Q: What does HSE give for C10H16CoN2O4S4 (P21/c)?
A: The calculated least direct gap is 3.85 eV.

Q: What does r²SCAN+U give for Bi25FeO40 (P23, cubic) (remark: has imaginary modes; without LO-TO splitting)?
A: The top optical phonon is 651 cm⁻¹.

Q: What does r²SCAN+SOC give for n-type carriers in double perovskite Ba2NbO6Sc (Fm-3m, cubic)?
A: The highest power factor over relaxation time (300 K) is 31 ×10¹⁰ W/(m K² s), the highest power factor over relaxation time (600 K) is 71 ×10¹⁰ W/(m K² s) and the highest power factor over relaxation time (900 K) is 110 ×10¹⁰ W/(m K² s).

Task: estimate the HSE06+SOC result for CuNbN2 (R-3m).
Answer: undoped conductivity over relaxation time (600 K) 0.00011 ×10¹⁸ per Ω m s and undoped conductivity over relaxation time (900 K) 0.0090 ×10¹⁸ per Ω m s